Computed values

Ba2PtAuAs2 [P-6m2] by r²SCAN+rVV10 => E_hull 12 meV atom⁻¹, cohesive energy 4.52 eV/atom, total density of states (TDOS) at EF 0.26 per eV per atom, bare Sommerfeld coefficient 3.66 mJ/(mol K²), density ρ 8.58 g cm⁻³, E_form (SOC) -1.089 eV/atom
NiRhAl₂ [#123] by r2SCAN meta-GGA => E_hull 48 meV atom⁻¹, cohesive energy 5.19 eV/atom, total density of states (TDOS) at EF 0.51 per eV per atom, bare Sommerfeld coefficient 4.80 mJ/(mol K²), density ρ 7.10 g cm⁻³
V2AuGa [P4/mmm] by r2SCAN meta-GGA => E_hull 0.0 meV atom⁻¹, cohesive energy 4.20 eV/atom, total density of states (TDOS) at EF 0.35 per eV per atom, bare Sommerfeld coefficient 3.28 mJ/(mol K²), density ρ 10.21 g cm⁻³, E_form (SOC) -0.318 eV/atom
SrCa₄Mg₂ [#65] by r2SCAN meta-GGA => E_hull 93 meV atom⁻¹, cohesive energy 1.90 eV/atom, total density of states (TDOS) at EF 1.14 per eV per atom, bare Sommerfeld coefficient 18.76 mJ/(mol K²), density ρ 1.79 g cm⁻³
Ni₉Si₂Sb [#123] by r2SCAN meta-GGA => E_hull 27 meV atom⁻¹, cohesive energy 4.79 eV/atom, total density of states (TDOS) at EF 0.33 per eV per atom, bare Sommerfeld coefficient 9.4 mJ/(mol K²), density ρ 8.79 g cm⁻³, E_form (SOC) -0.306 eV/atom
Y₂CoIn [#123] by r2SCAN meta-GGA => E_hull 25 meV atom⁻¹, cohesive energy 4.24 eV/atom, total density of states (TDOS) at EF 0.45 per eV per atom, bare Sommerfeld coefficient 4.24 mJ/(mol K²), density ρ 6.29 g cm⁻³
AuSiTe [#62] by r²SCAN+rVV10 => E_hull 73 meV atom⁻¹, cohesive energy 3.69 eV/atom, total density of states (TDOS) at EF 0.19 per eV per atom, bare Sommerfeld coefficient 1.32 mJ/(mol K²), density ρ 7.53 g cm⁻³, E_form (SOC) 0.021 eV/atom
Y₂Au₃GaAl₄ [#115] by r2SCAN meta-GGA => E_hull 3 meV atom⁻¹, cohesive energy 4.31 eV/atom, total density of states (TDOS) at EF 0.34 per eV per atom, bare Sommerfeld coefficient 7.9 mJ/(mol K²), density ρ 8.15 g cm⁻³, E_form (SOC) -0.771 eV/atom
La₂Ir₃Sb₄ [#62] by r2SCAN meta-GGA => E_hull 0.0 meV atom⁻¹, cohesive energy 5.24 eV/atom, total density of states (TDOS) at EF 0.58 per eV per atom, bare Sommerfeld coefficient 12.33 mJ/(mol K²), density ρ 10.66 g cm⁻³, E_form (SOC) -0.847 eV/atom
Sr3PtGe3 [C2/m] by r2SCAN meta-GGA => E_hull 57 meV atom⁻¹, cohesive energy 4.03 eV/atom, total density of states (TDOS) at EF 0.35 per eV per atom, bare Sommerfeld coefficient 5.74 mJ/(mol K²), density ρ 6.16 g cm⁻³, E_form (SOC) -0.776 eV/atom
Cu2MnCr3O8 [R-3m] by r²SCAN+U => E_hull 12 meV atom⁻¹, total density of states (TDOS) at EF 0.22 per eV per atom, bare Sommerfeld coefficient 7.3 mJ/(mol K²), density ρ 5.38 g cm⁻³
Rb₅Pu₃O₁₂ [#189] by r2SCAN meta-GGA => E_hull 12 meV atom⁻¹, cohesive energy 4.81 eV/atom, total density of states (TDOS) at EF 0.23 per eV per atom, bare Sommerfeld coefficient 10.6 mJ/(mol K²), density ρ 5.96 g cm⁻³, E_form (SOC) -2.506 eV/atom
Hf₂TiTaN [#123] by r2SCAN meta-GGA => E_hull 99 meV atom⁻¹, cohesive energy 6.80 eV/atom, total density of states (TDOS) at EF 0.56 per eV per atom, bare Sommerfeld coefficient 6.60 mJ/(mol K²), density ρ 12.11 g cm⁻³, E_form (SOC) -0.770 eV/atom
Pr₂AuP₃ [#62] by r2SCAN meta-GGA (remark: 4f levels left out) => E_hull 40 meV atom⁻¹, total density of states (TDOS) at EF 0.09 per eV per atom, bare Sommerfeld coefficient 1.32 mJ/(mol K²), density ρ 7.05 g cm⁻³, E_form (SOC) -1.184 eV/atom
Mg₂Ga₅Al₂ [#2] by r2SCAN meta-GGA => E_hull 145 meV atom⁻¹, cohesive energy 2.72 eV/atom, total density of states (TDOS) at EF 0.34 per eV per atom, bare Sommerfeld coefficient 7.11 mJ/(mol K²), density ρ 4.43 g cm⁻³
Tm₃Pt₄ [#148] by r2SCAN meta-GGA (remark: 4f levels left out) => E_hull 0.0 meV atom⁻¹, total density of states (TDOS) at EF 0.32 per eV per atom, bare Sommerfeld coefficient 5.39 mJ/(mol K²), density ρ 15.65 g cm⁻³, E_form (SOC) -1.368 eV/atom
Ba₃Pd₂In [#14] by r2SCAN meta-GGA => E_hull 42 meV atom⁻¹, cohesive energy 3.33 eV/atom, total density of states (TDOS) at EF 0.73 per eV per atom, bare Sommerfeld coefficient 10.26 mJ/(mol K²), density ρ 5.77 g cm⁻³
HfIrPtZn [#216] by r2SCAN meta-GGA => E_hull 87 meV atom⁻¹, cohesive energy 5.97 eV/atom, total density of states (TDOS) at EF 0.51 per eV per atom, bare Sommerfeld coefficient 4.84 mJ/(mol K²), density ρ 16.5 g cm⁻³, E_form (SOC) -0.794 eV/atom
Ca8Bi5Te [I-4] by r²SCAN+rVV10 => E_hull 0.0 meV atom⁻¹, cohesive energy 3.53 eV/atom, total density of states (TDOS) at EF 0.44 per eV per atom, bare Sommerfeld coefficient 14.6 mJ/(mol K²), density ρ 5.66 g cm⁻³, E_form (SOC) -1.175 eV/atom
WPt₈Zn₂ [#12] by r2SCAN meta-GGA => E_hull 53 meV atom⁻¹, cohesive energy 5.46 eV/atom, total density of states (TDOS) at EF 0.64 per eV per atom, bare Sommerfeld coefficient 16.5 mJ/(mol K²), density ρ 18.92 g cm⁻³, E_form (SOC) -0.314 eV/atom
YbMg₂FeH₈ [#164] by r2SCAN meta-GGA => E_hull 15 meV atom⁻¹, cohesive energy 2.81 eV/atom, total density of states (TDOS) at EF 0.09 per eV per atom, bare Sommerfeld coefficient 2.4 mJ/(mol K²), density ρ 4.63 g cm⁻³, E_form (SOC) -0.402 eV/atom
Ti₂FeRu [#225] by r2SCAN meta-GGA => E_hull 21 meV atom⁻¹, cohesive energy 5.60 eV/atom, total density of states (TDOS) at EF 0.21 per eV per atom, bare Sommerfeld coefficient 2.00 mJ/(mol K²), density ρ 7.71 g cm⁻³
MgIn₂Sn₃ [#65] by r2SCAN meta-GGA => E_hull 122 meV atom⁻¹, cohesive energy 2.66 eV/atom, total density of states (TDOS) at EF 0.44 per eV per atom, bare Sommerfeld coefficient 6.24 mJ/(mol K²), density ρ 6.36 g cm⁻³, E_form (SOC) 0.058 eV/atom
CuNiS2 [P-4m2] by r2SCAN meta-GGA => E_hull 32 meV atom⁻¹, cohesive energy 3.98 eV/atom, total density of states (TDOS) at EF 0.66 per eV per atom, bare Sommerfeld coefficient 6.20 mJ/(mol K²), density ρ 4.60 g cm⁻³